Simulation summary

compound	symmetry	theory	result
Zn2InNbN4	Pm	r²SCAN+rVV10	unit cell volume (8 atoms) 96.88 Å³
intermetallic Ba₃Sn₂	P4₃2₁2, no. 96	GGA-PBEsol	unit cell volume 766.2 Å³; number of formula units Z 4
Na₃Bi₂PS₆	P3̄m1, no. 164	SevenNet-l3i5 (machine-learned potential)	unit cell volume 271.3 Å³; number of formula units Z 1
yttrium gallium aluminum nitride (YGaAl₂N₄)	C2/m, no. 12	PET-MAD-S 1.6 (machine-learned potential)	unit cell volume 162.3 Å³; number of formula units Z 2
Ga₄PSb₃	Cmmm, no. 65	DFT-LDA	unit cell volume 335.5 Å³; number of formula units Z 2
rock salt SnAs	Fm3̄m, no. 225	r²SCAN	unit cell volume 190.1 Å³; number of formula units Z 4
InGaAl₄N₂P₄	Cm, no. 8	HSE	unit cell volume 419.0 Å³; number of atoms in the cell 24
hafnium gallium carbide (Hf₄GaC₂)	Cmcm, no. 63	r²SCAN	unit cell volume 440.2 Å³; number of atoms in the cell 28